Calculated properties

orthorhombic Co3La4Ge8 (space group Pmm2)
functional: r2SCAN
energy above the convex hull: 26 meV atom⁻¹
E_coh: 4.72 eV per atom
electronic DOS g(EF): 0.49 per eV per atom
γ_bare: 17.4 mJ/(mol K²)
mass per unit volume: 7.10 g/cm^3

Sr2Cu4AsP3 (space group P-4m2)
functional: r2SCAN
energy above the convex hull: 32 meV atom⁻¹
E_coh: 3.84 eV per atom
electronic DOS g(EF): 0.33 per eV per atom
γ_bare: 7.8 mJ/(mol K²)
mass per unit volume: 5.76 g/cm^3

rhombohedral Al4CuIr2 (space group R-3m)
functional: r2SCAN
energy above the convex hull: 20 meV atom⁻¹
E_coh: 5.41 eV per atom
electronic DOS g(EF): 0.21 per eV per atom
γ_bare: 3.50 mJ/(mol K²)
mass per unit volume: 9.03 g/cm^3
SOC-corrected formation energy: -0.757 eV per atom

cubic VRh3S4 (space group P-43m)
functional: r2SCAN
energy above the convex hull: 148 meV atom⁻¹
E_coh: 4.73 eV per atom
electronic DOS g(EF): 0.33 per eV per atom
γ_bare: 6.24 mJ/(mol K²)
mass per unit volume: 4.97 g/cm^3

orthorhombic Co2MnLa (space group Pmmn)
functional: r2SCAN
energy above the convex hull: 194 meV atom⁻¹
E_coh: 4.09 eV per atom
electronic DOS g(EF): 0.78 per eV per atom
γ_bare: 7.36 mJ/(mol K²)
mass per unit volume: 6.70 g/cm^3

rhombohedral Nb6TaTi8 (space group R-3)
functional: r2SCAN
energy above the convex hull: 84 meV atom⁻¹
E_coh: 5.52 eV per atom
electronic DOS g(EF): 1.21 per eV per atom
γ_bare: 42.8 mJ/(mol K²)
mass per unit volume: 6.96 g/cm^3
SOC-corrected formation energy: 0.081 eV per atom

tetragonal Zn2Mg6Ca (space group P4/mmm)
functional: r2SCAN
energy above the convex hull: 14 meV atom⁻¹
E_coh: 1.79 eV per atom
electronic DOS g(EF): 0.44 per eV per atom
γ_bare: 9.36 mJ/(mol K²)
mass per unit volume: 2.60 g/cm^3

monoclinic Co2Zr2Ge (space group C2/c)
functional: r2SCAN
energy above the convex hull: 111 meV atom⁻¹
E_coh: 5.37 eV per atom
electronic DOS g(EF): 0.78 per eV per atom
γ_bare: 9.15 mJ/(mol K²)
mass per unit volume: 7.85 g/cm^3

triclinic HgCu2I5 (space group P1)
functional: r2SCAN+rVV10
energy above the convex hull: 74 meV atom⁻¹
E_coh: 2.21 eV per atom
electronic DOS g(EF): 0.35 per eV per atom
γ_bare: 6.56 mJ/(mol K²)
mass per unit volume: 5.85 g/cm^3
SOC-corrected formation energy: -0.175 eV per atom

rhombohedral RuLa2Sr (space group R3m)
functional: r2SCAN
energy above the convex hull: 56 meV atom⁻¹
E_coh: 4.17 eV per atom
electronic DOS g(EF): 0.50 per eV per atom
γ_bare: 4.76 mJ/(mol K²)
mass per unit volume: 5.08 g/cm^3

hexagonal RuCo3Y2 (space group P63/mmc)
functional: r2SCAN
energy above the convex hull: 47 meV atom⁻¹
E_coh: 4.94 eV per atom
electronic DOS g(EF): 0.60 per eV per atom
γ_bare: 8.52 mJ/(mol K²)
mass per unit volume: 7.85 g/cm^3

tetragonal Pt2PdV (space group P4/mmm)
functional: r2SCAN
energy above the convex hull: 15 meV atom⁻¹
E_coh: 5.49 eV per atom
electronic DOS g(EF): 0.98 per eV per atom
γ_bare: 9.24 mJ/(mol K²)
mass per unit volume: 15.46 g/cm^3
SOC-corrected formation energy: -0.444 eV per atom

tetragonal CuCo2Hf (space group P4/mmm)
functional: r2SCAN
energy above the convex hull: 159 meV atom⁻¹
E_coh: 5.01 eV per atom
electronic DOS g(EF): 0.39 per eV per atom
γ_bare: 3.72 mJ/(mol K²)
mass per unit volume: 11.65 g/cm^3
SOC-corrected formation energy: -0.094 eV per atom

Mg2Zr2CuAgAu2 (space group P-4m2)
functional: r2SCAN
energy above the convex hull: 6 meV atom⁻¹
E_coh: 3.96 eV per atom
electronic DOS g(EF): 0.41 per eV per atom
γ_bare: 7.76 mJ/(mol K²)
mass per unit volume: 9.13 g/cm^3
SOC-corrected formation energy: -0.433 eV per atom

Cs2In3Br8 (space group C2/m)
functional: r2SCAN+rVV10
energy above the convex hull: 75 meV atom⁻¹
E_coh: 2.89 eV per atom
electronic DOS g(EF): 0.17 per eV per atom
γ_bare: 5.3 mJ/(mol K²)
mass per unit volume: 4.51 g/cm^3

Ba2SrGeO (space group P4/mmm)
functional: r2SCAN+rVV10
energy above the convex hull: 78 meV atom⁻¹
E_coh: 4.20 eV per atom
electronic DOS g(EF): 0.018 per eV per atom
γ_bare: 0.20 mJ/(mol K²)
mass per unit volume: 5.18 g/cm^3

Hf5TiIn2 (space group I4/mmm)
functional: r2SCAN
energy above the convex hull: 45 meV atom⁻¹
E_coh: 5.30 eV per atom
electronic DOS g(EF): 0.81 per eV per atom
γ_bare: 15.28 mJ/(mol K²)
mass per unit volume: 11.32 g/cm^3
SOC-corrected formation energy: -0.144 eV per atom

trigonal Cu3MgY2 (space group P-3m1)
functional: r2SCAN
energy above the convex hull: 54 meV atom⁻¹
E_coh: 3.78 eV per atom
electronic DOS g(EF): 0.63 per eV per atom
γ_bare: 8.88 mJ/(mol K²)
mass per unit volume: 5.70 g/cm^3

tetragonal Zn3AuRh2 (space group P4/mmm)
functional: r2SCAN
energy above the convex hull: 21 meV atom⁻¹
E_coh: 3.53 eV per atom
electronic DOS g(EF): 0.25 per eV per atom
γ_bare: 3.54 mJ/(mol K²)
mass per unit volume: 11.83 g/cm^3
SOC-corrected formation energy: -0.417 eV per atom

rhombohedral RhCr3Te8 (space group R-3m)
functional: r2SCAN+rVV10
energy above the convex hull: 67 meV atom⁻¹
E_coh: 3.44 eV per atom
electronic DOS g(EF): 0.44 per eV per atom
γ_bare: 12.5 mJ/(mol K²)
mass per unit volume: 6.75 g/cm^3
SOC-corrected formation energy: -0.347 eV per atom

MnRhIrAl (space group F-43m)
functional: r2SCAN
energy above the convex hull: 20 meV atom⁻¹
E_coh: 5.65 eV per atom
electronic DOS g(EF): 0.45 per eV per atom
γ_bare: 4.24 mJ/(mol K²)
mass per unit volume: 11.46 g/cm^3
SOC-corrected formation energy: -0.792 eV per atom

rhombohedral Al2CoFe4 (space group R-3m)
functional: r2SCAN
energy above the convex hull: 54 meV atom⁻¹
E_coh: 4.58 eV per atom
electronic DOS g(EF): 0.53 per eV per atom
γ_bare: 8.75 mJ/(mol K²)
mass per unit volume: 6.66 g/cm^3

CaAuZn2Al (space group Imm2)
functional: r2SCAN
energy above the convex hull: 48 meV atom⁻¹
E_coh: 2.87 eV per atom
electronic DOS g(EF): 0.45 per eV per atom
γ_bare: 5.35 mJ/(mol K²)
mass per unit volume: 6.76 g/cm^3
SOC-corrected formation energy: -0.470 eV per atom

rhombohedral BiSc2S (space group R-3m)
functional: r2SCAN
energy above the convex hull: 94 meV atom⁻¹
E_coh: 4.72 eV per atom
electronic DOS g(EF): 0.52 per eV per atom
γ_bare: 4.88 mJ/(mol K²)
mass per unit volume: 6.26 g/cm^3
SOC-corrected formation energy: -1.383 eV per atom

monoclinic GaZn2Au7 (space group C2/c)
functional: r2SCAN
energy above the convex hull: 30 meV atom⁻¹
E_coh: 3.11 eV per atom
electronic DOS g(EF): 0.27 per eV per atom
γ_bare: 6.3 mJ/(mol K²)
mass per unit volume: 15.66 g/cm^3
SOC-corrected formation energy: -0.138 eV per atom

tetragonal AlNi6Ge (space group P4/mmm)
functional: r2SCAN
energy above the convex hull: 0.0 meV atom⁻¹
E_coh: 4.76 eV per atom
electronic DOS g(EF): 0.65 per eV per atom
γ_bare: 12.16 mJ/(mol K²)
mass per unit volume: 8.53 g/cm^3

Sr2Ga7Ge (space group P-4m2)
functional: r2SCAN
energy above the convex hull: 25 meV atom⁻¹
E_coh: 3.18 eV per atom
electronic DOS g(EF): 0.20 per eV per atom
γ_bare: 4.7 mJ/(mol K²)
mass per unit volume: 5.76 g/cm^3

tetragonal Ga3Ir2Rh (space group P4/mmm)
functional: r2SCAN
energy above the convex hull: 5 meV atom⁻¹
E_coh: 5.23 eV per atom
electronic DOS g(EF): 0.27 per eV per atom
γ_bare: 3.78 mJ/(mol K²)
mass per unit volume: 14.02 g/cm^3
SOC-corrected formation energy: -0.514 eV per atom

Ba3Ga4Ge4 (space group C2/m)
functional: r2SCAN
energy above the convex hull: 43 meV atom⁻¹
E_coh: 3.53 eV per atom
electronic DOS g(EF): 0.26 per eV per atom
γ_bare: 6.7 mJ/(mol K²)
mass per unit volume: 5.74 g/cm^3

rhombohedral Zn15Au2Y2 (space group R-3m)
functional: r2SCAN
energy above the convex hull: 4 meV atom⁻¹
E_coh: 2.28 eV per atom
electronic DOS g(EF): 0.31 per eV per atom
γ_bare: 14.1 mJ/(mol K²)
mass per unit volume: 8.57 g/cm^3
SOC-corrected formation energy: -0.328 eV per atom

orthorhombic ZnNiCa (space group Imma)
functional: r2SCAN
energy above the convex hull: 49 meV atom⁻¹
E_coh: 2.93 eV per atom
electronic DOS g(EF): 0.59 per eV per atom
γ_bare: 4.20 mJ/(mol K²)
mass per unit volume: 5.31 g/cm^3

Y2AgAl (space group P4/mmm)
functional: r2SCAN
energy above the convex hull: 10 meV atom⁻¹
E_coh: 4.07 eV per atom
electronic DOS g(EF): 0.56 per eV per atom
γ_bare: 5.24 mJ/(mol K²)
mass per unit volume: 5.46 g/cm^3